At the r2SCAN+rVV10 level, monoclinic Cs2RaI4 (space group C2/m, #12) shows a unit cell volume of 722.3 Å³, a number of formula units Z of 2 and a volume per atom of 51.59 Å³.
According to DFT-PBEsol, hexagonal In5AgTe3 (space group P-62m, #189) has a conventional cell volume (Z = 1) of 246.3 Å³.
At the DFT-HSE06 level, orthorhombic Ta4CuAu2 (space group Cmmm, #65) shows a unit cell volume of 235.6 Å³ and a number of atoms in the cell of 14.
According to HSE12s, tetragonal Mo3In (space group P4/mmm, #123) has a cell volume V of 67.28 Å³ and a number of atoms in the cell of 4.
According to HSE06+D3, orthorhombic GaAsHI (space group Pmn21, #31) has a cell volume of 193.0 Å³ and a number of formula units Z of 2.
According to DFT-HSE06, cubic Ta6SeS (space group Pm-3, #200) has a cell volume V of 133.7 Å³ and a number of formula units Z of 1.
According to HISS, Cd2HgZnTe4 (space group P3m1) has a unit cell volume of 265.4 Å³ and a number of atoms in the cell of 8.
According to DFT-PBEsol, cubic Li7Cu (space group Fm-3m, #225) has a unit cell volume (Z = 4) of 536.8 Å³ and a volume per atom of 16.78 Å³.
According to PBEsol+D3, CsCl-type CsBr (space group Pm-3m) has a volume of the unit cell (2 atoms) of 74.89 Å³.
According to r2SCAN+D4, monoclinic Bi2Ir3AsS3 (space group C2, #5) has a conventional cell volume of 691.9 Å³ and a number of atoms in the cell of 36.
At the DFT-r2SCAN level, tetragonal WGeSi (space group I4mm, #107) shows a unit cell volume (Z = 2) of 85.32 Å³.
According to DFT-r2SCAN, orthorhombic Na7NbP4 (space group Pmn21, #31) has a unit cell volume of 532.3 Å³ and a number of formula units Z of 2.